* Mo₂N on a SiGe (110) substrate: r2SCAN interfacial energy γ 1.27 J m⁻²
* GdSi₂ on a Si (001) substrate, with Se segregation: r2SCAN interfacial energy γ 0.36 J m⁻²
* C₄₉-TiSi₂ on an AlSb (001) substrate: r2SCAN interfacial energy γ 1.15 J m⁻²
* ZrN on AlGaN2(000-1): r2SCAN interfacial energy γ 0.80 J m⁻²
* Ti₅Sn₃ on a Si (111) substrate: r2SCAN interfacial energy γ -0.02 J m⁻²
* Co2Si on Si(001): r2SCAN interfacial energy γ 0.816 J m⁻²
* Nb3Sn on F-terminated diamond(110): r2SCAN interfacial energy γ -2.97 J m⁻²
* TiP on 6H-SiC(000-1): r2SCAN interfacial energy γ 2.27 J m⁻²
* CoSi on Si(110): r2SCAN interfacial energy γ 1.64 J m⁻²
* ScRe₂ on an AlN (0001) substrate: r2SCAN interfacial energy γ 1.77 J m⁻²
* VZn₃ on a β-Ga₂O₃ (100) substrate: r2SCAN interfacial energy γ 0.63 J m⁻²
* LaSi on a Si (001) substrate, with Sb segregation: r2SCAN interfacial energy γ 0.53 J m⁻²
* interface between silver and rhodium: r2SCAN interface energy 0.831 J m⁻², ideal work of adhesion 2.349 J m⁻²
* LuSi on a Si (001) substrate, with W segregation: r2SCAN interfacial energy γ 1.16 J m⁻²
* SnP₃ on a 6H-SiC (0001) substrate: r2SCAN interfacial energy γ 1.44 J m⁻²
* Mg on a β-Ga₂O₃ (010) substrate: r2SCAN interfacial energy γ -3.46 J m⁻²
* PtGa₂ on a BAs (001) substrate: r2SCAN interfacial energy γ 0.88 J m⁻²
* PtSi on a Si (001) substrate, with S segregation: r2SCAN interfacial energy γ 0.64 J m⁻²
* Ca5Au3 on InAlAs2(001): r2SCAN interfacial energy γ -0.96 J m⁻²
* ScSn₂ on a Si (001) substrate: r2SCAN interfacial energy γ 0.64 J m⁻²
* Ti on a diamond (110) substrate: r2SCAN interfacial energy γ 1.96 J m⁻²
* Ag on O-terminated diamond(001): r2SCAN interfacial energy γ -0.89 J m⁻²
* TaNi₂Ga on a GaN (0001̄) substrate: r2SCAN interfacial energy γ 1.92 J m⁻²
* Mo3P on GaSb(110): r2SCAN interfacial energy γ 1.20 J m⁻²
* HfGe on an InP (110) substrate: r2SCAN interfacial energy γ 0.66 J m⁻²
* Au₅Sn on an AlGaN₂ (0001) substrate: r2SCAN interfacial energy γ 0.79 J m⁻²
* Li on Si(001): r2SCAN interfacial energy γ -0.246 J m⁻²
* NbAu₂ on an InP (001) substrate: r2SCAN interfacial energy γ 0.96 J m⁻²
* AuGa on a GaN (101̄0) substrate: r2SCAN interfacial energy γ 1.14 J m⁻²
* ErSi on an AlSb (110) substrate: r2SCAN interfacial energy γ 0.49 J m⁻²
* NbRh on AlGaN2(0001): r2SCAN interfacial energy γ 0.70 J m⁻²
* NbS on an AlGaSb₂ (110) substrate: r2SCAN interfacial energy γ 0.08 J m⁻²